At the r²SCAN level, the (102) surface of Y2PdCuAl4 [Amm2] (ending in half a plane of Y over Y, Al and CuAl and, on the other side, ending in half a plane of Y over Al and PdAl) shows an average surface energy of 1.56 J/m2 and an average isotropic surface stress (positive = tensile) of 1.7 N/m.

At the r²SCAN level, the (100) surface plane of Ni₂CuAl₃ [P4/mmm] (terminated by Ni₂Cu over 3 Al and, on the other side, terminated by 3 Al over Ni₂Cu) shows an average surface energy of 2.31 J/m2 and an average isotropic surface stress (positive = tensile) of 2.1 N/m.

At the r²SCAN level, the (101) surface plane of MnCu₃ [I4/mmm] (terminated by Mn over Cu and, on the other side, terminated by Cu over Cu and Cu) shows an average surface energy of 1.84 J/m2 and an average isotropic surface stress (positive = tensile) of 1.9 N/m.

According to r²SCAN, the (001) surface plane of Cr₂VTe₄ [C2/m] (terminated by Cr over Te and, on the other side, terminated by Te over V) has an average surface energy of 0.72 J/m2 and an average isotropic surface stress (positive = tensile) of 0.6 N/m.

At the r²SCAN level, the (101̄1) surface plane of TiNbC [P3m1] (terminated by Nb over C and, on the other side, terminated by Ti over C) shows an average surface energy of 2.13 J/m2 and an average isotropic surface stress (positive = tensile) of 1.6 N/m.

At the r²SCAN level, the (110) surface plane of Sc₆Ru₇Al₁₆ [Fm3̄m] (terminated by half a plane of Al over 2 Sc and, on the other side, terminated by half a plane of Al over Sc₂Ru₃Al₈) shows an average surface energy of 1.88 J/m2 and an average isotropic surface stress (positive = tensile) of 1.7 N/m.

According to r2SCAN+rVV10, the (110) surface plane of Ag₂HgSnTeSe₃ [Cm] (terminated by half a plane of Te over Ag and, on the other side, terminated by half a plane of Te over Hg) has an average surface energy of 0.47 J/m2 and an average isotropic surface stress (positive = tensile) of 0.3 N/m.

According to r²SCAN, the (100) surface of Gd2RuB6 [Pbam] (ending in Gd (out of GdB) over B and GdB and, on the other side, ending in B over B (out of GdB) and B) has an average surface energy of 2.62 J/m2 and an average isotropic surface stress (positive = tensile) of 1.7 N/m.

At the r²SCAN level, the (001) surface of SrAg2Si2 [I4/mmm] (ending in 2 Ag over Si and, on the other side, ending in Si over Sr) shows an average surface energy of 1.18 J/m2 and an average isotropic surface stress (positive = tensile) of -0.7 N/m.

According to r2SCAN+rVV10, the (101) surface plane of Sr₂As [I4/mmm] (terminated by Sr over Sr and As and, on the other side, terminated by Sr over As) has an average surface energy of 0.51 J/m2 and an average isotropic surface stress (positive = tensile) of 1.0 N/m.

At the r²SCAN level, the (0001) surface of Sr2LaMg9 [R-3m] (ending in Mg over Sr and, on the other side, ending in Sr over 3 Mg) shows an average surface energy of 0.71 J/m2 and an average isotropic surface stress (positive = tensile) of 0.7 N/m.

At the r²SCAN level, the (110) surface plane of Mg₂VRh₅B₂ [P4/mbm] (terminated by B over MgRh₂ and, on the other side, terminated by 2 Rh over Mg₂Rh₂B₂) shows an average surface energy of 2.29 J/m2 and an average isotropic surface stress (positive = tensile) of 0.7 N/m.

At the r²SCAN level, the (110) surface plane of CoMn₄O₈ [C2/m] (terminated by O over O and CoMn₂ and, on the other side, terminated by 2 O over 2 Mn) shows an average surface energy of 1.31 J/m2 and an average isotropic surface stress (positive = tensile) of 1.9 N/m.

According to r²SCAN, the (001) surface plane of FeCo₃ [P4/mmm] (terminated by Co over Co and Fe and, on the other side, terminated by Co over Fe) has an average surface energy of 2.58 J/m2 and an average isotropic surface stress (positive = tensile) of 2.3 N/m.

According to r²SCAN, the (001) surface plane of AgCuGeSe₃ [Cc] (terminated by 2 Se over Se and, on the other side, terminated by Cu over Ag) has an average surface energy of 0.36 J/m2 and an average isotropic surface stress (positive = tensile) of 0.4 N/m.

According to r²SCAN, the (010) surface of La2PtCu [Pmc21] (ending in half a plane of LaCu over LaCu and, on the other side, ending in half a plane of LaCu over LaPt) has an average surface energy of 0.97 J/m2 and an average isotropic surface stress (positive = tensile) of 1.0 N/m.